Computed values

spinel zinc chromite(110) surface, outermost layer a half-occupied layer of O, subsurface a half-occupied layer of Cr, a half-occupied layer of O and ZnCrO$_{2}$ / r2SCAN+U / energy of occupied surface states above the valence band maximum: 0.54 eV / energy of the lowest unoccupied surface state below the CBM: 0.80 eV / average surface stress (f$_{xx}$ + f$_{yy}$)/2 (positive in tension): -0.7 N/m
Sr$_{2}$Ti$_{2}$O$_{5}$ (space group C2/m) / HSE / calculated energy band gap: 0.2 eV
Pt$_{2}$AuS$_{4}$ (space group P2/m) / r²SCAN / frequency of the highest phonon mode: 388 1/cm / mean vibrational frequency: 220 1/cm / first-moment Debye temperature: 423 K / widest gap in the phonon density of states: 52 1/cm / E$_{ZPE}$: 41.0 meV/atom / c$_{v}$ at 298 K: 0.218 J/g·K
Cu$_{2}$MgSiSe$_{2}$S$_{2}$ (space group Fmm2), Zn-for-Cu substitution (Zn$_{\mathrm{Cu}}$), growth conditions giving the lowest defect formation energy / r2SCAN with HSE06 band edges (remark: further charges may be stable) / energy of formation for net charge +1 with the electron chemical potential at the VBM: -0.26 eV / energy of formation for net charge -1 with the electron chemical potential at the VBM: 4.14 eV
Mg$_{3}$MoN$_{4}$(110) surface (space group Pmn2$_{1}$), outermost layer Mg, subsurface N and Mg / r²SCAN / Δz of surface Mg (positive away from the slab center): -0.20 Å
La$_{2}$Ru$_{4}$IrB$_{4}$ (space group Fmmm) / r²SCAN / interband ε$_{2}$ at 0.5 eV: 78 / interband ε$_{2}$ at 0.75 eV: 41 / interband ε$_{2}$ at 1 eV: 28 / interband ε$_{2}$ at 1.25 eV: 19 / interband ε$_{2}$ at 1.5 eV: 19 / interband ε$_{2}$ at 2 eV: 14
ZrPt7 (space group Fm-3m), -1.5% uniaxial strain along [111] / GGA-PBEsol / electronic density of states near the Fermi level (within about 0.2 eV): 0.986 states/eV per atom / E$_{strain}$: 3.100 meV/atom / uniaxial stress (tension positive): -4.282 GPa
SrZn$_{2}$As$_{2}$ (space group P-3m1), missing Zn atom (v$_{\mathrm{Zn}}$) / a hydrogen-like model (on r2SCAN+rVV10's band mass) (remark: a hydrogen-like estimate) / acceptor ionisation energy (E$_{A}$ − E$_{V}$): 0.02 eV / energy separation between the deepest defect level and the nearest band edge: 0.06 eV
B$_{4}$P$_{2}$AsSb (space group Amm2), 5 GPa / LDA / calculated direct gap E$_{g}$,dir: 0.792 eV
Li4NiGa2 (space group R-3m) / r²SCAN / density ρ: 3.88 g/cm3 / decomposition energy ΔE$_{d}$ (compound minus competing phases): 31 meV/atom / E$_{coh}$ per atom: 2.64 eV atom⁻¹ / density of states at the Fermi level: 0.29 per eV per atom
Sc$_{6}$Sn$_{2}$O (space group P-3m1) / r²SCAN / absorption cross section per particle volume (C$_{abs}$/V) for a small sphere immersed in water, 400 to 700 nm: 16 μm²/μm³ / absorption cross section per particle volume (C$_{abs}$/V) for a small sphere immersed in water, 700 to 1350 nm: 7.0 μm²/μm³
Ca$_{2}$ZrSnN$_{4}$ (space group P2/m) / r²SCAN / electron Fröhlich coupling constant: 1.16 / polaron binding energy for electrons: 76 meV / effective mass of the electron polaron: 0.55 m_e / hole Fröhlich coupling constant: 1.37 / binding energy of the hole polaron: 91 meV / average LO phonon energy: 65 meV